DFT results

r²SCAN run on ordered In₀.₅Ga₂.₅Sn₂ [P4/mmm] finished: N(EF) = 0.46 per eV per atom
r²SCAN run on Rh₆ZnGa₅ intermetallic [Cmmm] finished: N(EF) = 0.16 per eV per atom
r²SCAN run on Sr₃RhAg intermetallic [P2₁/c] finished: N(EF) = 0.52 per eV per atom
r²SCAN+rVV10 run on Bi4 S2 Se1 [R-3m] finished: N(EF) = 0.11 per eV per atom
r²SCAN run on V10Ga6N [P-31m] finished: N(EF) = 0.43 per eV per atom
r²SCAN run on aluminum phosphide AlP₃ [R-3m] finished: N(EF) = 0.034 per eV per atom
r²SCAN run on TaNb₁₄Pd intermetallic [Cmmm] finished: N(EF) = 1.07 per eV per atom
r²SCAN run on Hf₃Rh₄Ag intermetallic [R-3m] finished: N(EF) = 0.62 per eV per atom
r²SCAN run on perovskite-type GdRh₃B finished: N(EF) = 0.44 per eV per atom
r²SCAN run on TiNi₂Zn intermetallic [P4/mmm] finished: N(EF) = 0.74 per eV per atom
r²SCAN run on WCr₇ intermetallic [R-3m] finished: N(EF) = 0.14 per eV per atom
r²SCAN run on ScTa5C5 [C2/m] finished: N(EF) = 0.27 per eV per atom
r²SCAN run on Ag₇Zn₅Sn intermetallic [Imm2] finished: N(EF) = 0.27 per eV per atom
r²SCAN run on zirconium titanium nickel arsenide ZrTi₂Ni₄As₄ [Pm] finished: N(EF) = 0.23 per eV per atom
r²SCAN run on copper cadmium fluoride CuCdF₆ [R-3] finished: N(EF) = 0.20 per eV per atom
r²SCAN run on Zr₂VPd intermetallic [P4/mmm] finished: N(EF) = 0.79 per eV per atom